{"compound": "InAlO₃", "space_group": "P6₃/mmc, No. 194", "method": "DFT (r2SCAN)", "lattice thermal conductivity in its best direction at 300 K by the Boltzmann equation in r2SCAN [W/(m K)]": 30.14, "rise in the lattice thermal conductivity in r2SCAN at 300 K with one isotope of each element [%]": 0.2}
{"compound": "ilmenite cadmium titanium oxide", "space_group": "R3̄, No. 148", "method": "r2SCAN+rVV10", "lattice thermal conductivity in its best direction at 300 K by the Boltzmann equation in r2SCAN [W/(m K)]": 7.04}
{"compound": "Be₃AlN₃", "space_group": "P6₃/mmc, No. 194", "system": "temperature: 300, grain: 20", "method": "DFT (r2SCAN)", "lattice thermal conductivity in its best direction at 300 K by the Boltzmann equation in r2SCAN [W/(m K)]": 27.62, "mean lattice thermal conductivity with one isotope of each element at 300 K by the Boltzmann equation in r2SCAN [W/(m K)]": 24.10, "share of the heat-carrying phonons' scattering that is by four-phonon collisions at 300 K by the Boltzmann equation in r2SCAN [%]": 5.0, "free path beyond which half of the heat is carried at 300 K by the Boltzmann equation in r2SCAN [nm]": 15.7, "lattice thermal conductivity along a at 300 K by the Boltzmann equation in r2SCAN [W/(m K)]": 27.62, "lattice thermal conductivity along b at 300 K by the Boltzmann equation in r2SCAN [W/(m K)]": 27.62}
{"compound": "ZrSnO₄", "space_group": "Pmmm, No. 47", "system": "temperature: 300", "method": "DFT (r2SCAN)", "lattice thermal conductivity in its best direction at 300 K by the Boltzmann equation in r2SCAN [W/(m K)]": 30.82, "mean lattice thermal conductivity with one isotope of each element at 300 K by the Boltzmann equation in r2SCAN [W/(m K)]": 24.34, "share of the heat-carrying phonons' scattering that is by four-phonon collisions at 300 K by the Boltzmann equation in r2SCAN [%]": 5.1, "free path beyond which half of the heat is carried at 300 K by the Boltzmann equation in r2SCAN [nm]": 47.2, "lattice thermal conductivity along a at 300 K by the Boltzmann equation in r2SCAN [W/(m K)]": 19.82, "lattice thermal conductivity along b at 300 K by the Boltzmann equation in r2SCAN [W/(m K)]": 20.43}
{"compound": "λ-lanthanum borate", "method": "DFT (r2SCAN)", "lattice thermal conductivity in its best direction at 300 K by the Boltzmann equation in r2SCAN [W/(m K)]": 4.11}
{"compound": "Ac₂O₂S", "space_group": "P3̄m1, No. 164", "system": "temperature: 300", "method": "DFT (r2SCAN)", "lattice thermal conductivity in its best direction at 300 K by the Boltzmann equation in r2SCAN [W/(m K)]": 13.45, "mean lattice thermal conductivity with one isotope of each element at 300 K by the Boltzmann equation in r2SCAN [W/(m K)]": 11.85, "share of the heat-carrying phonons' scattering that is by four-phonon collisions at 300 K by the Boltzmann equation in r2SCAN [%]": 5.8, "free path beyond which half of the heat is carried at 300 K by the Boltzmann equation in r2SCAN [nm]": 73.7, "lattice thermal conductivity along a at 300 K by the Boltzmann equation in r2SCAN [W/(m K)]": 13.45, "lattice thermal conductivity along b at 300 K by the Boltzmann equation in r2SCAN [W/(m K)]": 13.45}
{"compound": "ordered Mg₀.₅Hg₀.₅Se", "space_group": "Pmn2₁, No. 31", "method": "DFT (r2SCAN)", "lattice thermal conductivity in its best direction at 300 K by the Boltzmann equation in r2SCAN [W/(m K)]": 1.24}
{"compound": "Sr6SnO8", "space_group": "Fm-3m", "method": "DFT (r2SCAN)", "lattice thermal conductivity in its best direction at 300 K by the Boltzmann equation in r2SCAN [W/(m K)]": 5.39, "rise in the lattice thermal conductivity in r2SCAN at 300 K with one isotope of each element [%]": 0.68}
{"compound": "alpha-Ga2O3", "space_group": "R-3c", "method": "DFT (r2SCAN)", "lattice thermal conductivity in its best direction at 300 K by the Boltzmann equation in r2SCAN [W/(m K)]": 16.95, "rise in the lattice thermal conductivity in r2SCAN at 300 K with one isotope of each element [%]": 0.81}
{"compound": "wurtzite-derived Zn₂PN₃", "method": "DFT (r2SCAN)", "lattice thermal conductivity in its best direction at 300 K by the Boltzmann equation in r2SCAN [W/(m K)]": 33.73}
{"compound": "CsSn3As3", "space_group": "Pnma", "system": "temperature: 300", "method": "DFT (r2SCAN)", "lattice thermal conductivity in its best direction at 300 K by the Boltzmann equation in r2SCAN [W/(m K)]": 3.26, "mean lattice thermal conductivity with one isotope of each element at 300 K by the Boltzmann equation in r2SCAN [W/(m K)]": 1.39, "share of the heat-carrying phonons' scattering that is by four-phonon collisions at 300 K by the Boltzmann equation in r2SCAN [%]": 12.9, "free path beyond which half of the heat is carried at 300 K by the Boltzmann equation in r2SCAN [nm]": 14.3, "lattice thermal conductivity along a at 300 K by the Boltzmann equation in r2SCAN [W/(m K)]": 0.60, "lattice thermal conductivity along b at 300 K by the Boltzmann equation in r2SCAN [W/(m K)]": 3.26}